First-principles data

* Mg<sub>4</sub>Te<sub>3</sub>Se in P-43m: DFT-LDA unit cell volume (8 atoms) 244.7 Å³